Computed values

Formula & Space group & Functional & G-modulus [GPa] & Elastic modulus [GPa] \\
\hline
Sc2Co2Sn & P4/mbm & r²SCAN & 50 & 129 \\
anhydrous magnesium sulfate & Cmcm & r2SCAN+rVV10 & 58 & 141 \\
Ti2TaB6 & R-3m & GGA-PBE & 246.7 & 569 \\
EuMn2B6 & Immm & r²SCAN & 170 & 392 \\
BaOs4B4 & P42/n & GGA-PBE & 99 & 260 \\
PbFCl-type EuOCl & P4/nmm & r²SCAN & 36.6 & 94 \\
EuAuSi & P6_3/mmc & r²SCAN & 33 & 86 \\
ScCoSi3 & Cmmm & r²SCAN & 79 & 199 \\